Computed values

formula; space group; case; theory; remark; result
LaZnPO; P4/nmm; temperature: 300; HSE06; -; c-axis κl at room temperature obtained by solving the BTE at the HSE06 level 3.32 W/mK
K2SiAs2; Ibam, orthorhombic; -; r2SCAN+rVV10; -; "ΔE_hull 0.0 meV atom⁻¹; E_coh 3.14 eV atom⁻¹; D_calc 2.94 g cm⁻³"
B11 TiAu; P4/nmm; +2% biaxial strain in the (001) plane; r²SCAN; -; relative change in the (001) interplanar spacing -2.198 %
CoFe(PO4)2; P1, triclinic; -; r2SCAN+U; -; conduction-band effective mass 11.00 m_e
AlIrO4; Cmmm, orthorhombic; (110) surface, top layer a half-occupied layer of O, then O and Ir; r²SCAN; -; vacuum work function 6.94 eV
Ru3Ni; P4/mmm, tetragonal; -; RPA@PBEsol; doubtful: it includes the strain energy of another functional's geometry; E_form 0.17 eV atom⁻¹
Ca3N2; P-3m1; +1.2% biaxial strain in the (10-10) plane; r²SCAN; without LO-TO splitting; maximum zone-center phonon frequency (no LO-TO splitting) 421 cm⁻¹
ZnIn2F4; P21/m, monoclinic; -; HSE06; -; "calculated min. direct gap 1.49 eV; calculated Eg (with SOC) 1.37 eV"
Cs2NaSnSb2; Ibam, orthorhombic; 121Sb Mössbauer parameters; r2SCAN+rVV10; -; "Sb IS vs. InSb 0.08 mm/s; nuclear quadrupole coupling constant of antimony 11.59 mm/s; electric field gradient Vzz at Sb -26.4 ×10²¹ V/m²; EFG asymmetry parameter η at the Sb site 0.76"
FeTa2S5; Cmcm, orthorhombic; -; r2SCAN+rVV10; -; "electron occupation of the 3d subshell per iron atom 6.7; centre of gravity of the occupied Fe 3d states with respect to the Fermi energy -2.40 eV; electron occupation of the 5d subshell per tantalum atom 3.8; electron occupation of the 3p subshell per sulfur atom 4.5; centre of gravity of the occupied S 3p states with respect to the Fermi energy -3.76 eV"
C18H16Cl2N4O2S2; P-1, triclinic; -; HSE06+D3; -; conduction-band effective mass 2.75 m_e
Ca4Pd4MgZn; C2/m; -; r²SCAN; without LO-TO splitting; maximum zone-center phonon frequency (no LO-TO splitting) 291 cm⁻¹
Sr2Cu2CoO2Se2; I4/mmm, tetragonal; -; r²SCAN; -; "root-mean-square displacement of Sr along one axis at 0 K 0.041 Å; root-mean-square displacement of Cu along one axis at 0 K 0.059 Å; root-mean-square displacement of Co along one axis at 0 K 0.046 Å; root-mean-square displacement of O along one axis at 0 K 0.062 Å; root-mean-square displacement of Se along one axis at 0 K 0.044 Å"
Nb5Ag3; Cmm2, orthorhombic; -; rMS-RPBEl; doubtful: it includes the strain energy of another functional's geometry; E_form 0.09 eV atom⁻¹
AuAsS; Pca21, orthorhombic; for T = 300 K; r2SCAN+rVV10; -; "cubic force at classical thermal amplitudes (% of harmonic) 16; percentage of the inverse lifetime of heat-carrying phonons due to four-phonon collisions 12; percentage contribution of tunneling to thermal conductivity 0.00"
CaPb2Br6; R-3m, rhombohedral; -; r2SCAN+rVV10; -; conduction-band effective mass 0.49 m_e
Cd2Zn2SF6; Fd-3m, cubic; -; HSE06; -; "calculated min. direct gap 4.96 eV; calculated Eg (with SOC) 4.94 eV"
Ba7RhAu4; Cm, monoclinic; -; r²SCAN; -; average volume per atom 39.0 Å³ per atom
bilayer NbSe2Cl2; -; -; r2SCAN+rVV10; -; "kn 44.1 GPa/nm; ks 12.7 GPa/nm; vertical gap between the layers' outermost atomic centres 2.216 Å"
P-3m1 BaMg2Bi2(0001)/I4/m barium calcium tungstate (110) interface; -; -; r2SCAN+rVV10; -; "work of interfacial separation 1.21 J/m²; shortest interatomic distance across the interface 1.91 Å"
PuPd2GeSi; I4mm, tetragonal; -; r²SCAN; -; average volume per atom 17.9 Å³ per atom
HoRh3C; Pm-3m, cubic; p-type conduction; HSE06; -; "S (300 K, doping 1e+18 cm⁻³) -4 μV K⁻¹; S (300 K, doping 1e+19 cm⁻³) -4 μV K⁻¹; S (300 K, doping 1e+20 cm⁻³) -2 μV K⁻¹; S (300 K, doping 1e+21 cm⁻³) 45 μV K⁻¹"
Sr3FeN3; P63/m, hexagonal; -; r²SCAN; -; number of electrons outside the atoms per formula unit 0.12
Ag3NbSe2S2; Cmm2; Cr on Nb's site, in the growth that favours it most; r2SCAN+rVV10 with HSE06 band edges; further charges may be stable; formation energy with the Fermi level at midgap 1.41 eV
NbCuGe; Pnma; -; r²SCAN; -; "absorptive part of the interband relative permittivity at 0.5 eV 73; absorptive part of the interband relative permittivity at 0.75 eV 50; absorptive part of the interband relative permittivity at 1 eV 33; absorptive part of the interband relative permittivity at 1.25 eV 29; absorptive part of the interband relative permittivity at 1.5 eV 22; absorptive part of the interband relative permittivity at 2 eV 21"
RbMgVI6; C2, monoclinic; -; r2SCAN+U+rVV10; -; "electric field gradient Vzz at Rb -2.10 ×10²¹ V/m²; EFG asymmetry parameter η at the Rb site 0.09; unsigned quadrupole coupling constant (QCC) of Rb 6.79 MHz; highest-frequency Rb NQR line 3.40 MHz; electric field gradient Vzz at Mg 0.186 ×10²¹ V/m²; EFG asymmetry parameter η at the Mg site 0.15"
Cu2Sn2O5; P-1, triclinic; -; r2SCAN+rVV10; the magnetic order is undecided; total magnetic moment per atom 0.03 Bohr magnetons per atom
BaCuSn2Se4; Cmcm, orthorhombic; -; r2SCAN+rVV10; -; "absorptive part of the interband relative permittivity at 0.5 eV 9.7; absorptive part of the interband relative permittivity at 0.75 eV 7.5; absorptive part of the interband relative permittivity at 1 eV 5.8; absorptive part of the interband relative permittivity at 1.25 eV 4.5; absorptive part of the interband relative permittivity at 1.5 eV 4.4; absorptive part of the interband relative permittivity at 2 eV 3.7"
Mg3Fe3O8; R-3m, rhombohedral; -; r2SCAN+U; -; "450 nm reflectance 17 %; 550 nm reflectance 13 %; 633 nm reflectance 11 %; 650 nm reflectance 11 %"
OsBrCl6; C2/c, monoclinic; -; r2SCAN+rVV10; -; conduction-band effective mass 29.00 m_e
amorphous As26Te40Se34; -; -; r2SCAN+rVV10; a learned potential made the glass; material density 5.03 g cm⁻³
Rb2PaNp2Se6; C2/m, monoclinic; -; r2SCAN+rVV10; -; average volume per atom 34.4 Å³ per atom